DFT results

Q: What does HSE06+D3(BJ) give for hexagonal InAl<sub>3</sub>Te<sub>4</sub> in P6<sub>3</sub>mc?
A: The volume of the conventional unit cell is 486.1 Å³, the number of formula units Z is 2 and the volume per atom is 30.38 Å³.

Task: estimate the r2SCAN+U result for SrMn(SeO3)2 in P21/c.
Answer: volume of the conventional unit cell 636.0 Å³ and number of formula units Z 4

Q: What does r²SCAN give for AgSnF6 in P-1?
A: The volume of the conventional unit cell is 116.2 Å³ and the number of atoms in the cell is 8.

Q: What does HSE06 give for trigonal AlSi<sub>3</sub>C<sub>3</sub>N in P3m1?
A: The conventional cell volume is 82.56 Å³ and the number of formula units Z is 1.